DFT results

ZrGeO₄ in I4₁/a, #88; rigid-ion Morse (force field); volume of the conventional unit cell (Z = 4): 252.9 Å³
NaMo6Sb2 in I4/mmm; r2SCAN meta-GGA; volume of the conventional unit cell: 330.7 Å³; number of atoms in the cell: 18
double perovskite Ca₂ScTaO₆; r2SCAN meta-GGA; volume of the conventional unit cell: 243.8 Å³; number of atoms in the cell: 20; volume per atom: 12.19 Å³
Lu5Cr6In11 in Amm2; GGA-PBE; volume of the conventional unit cell: 988.2 Å³; number of formula units Z: 2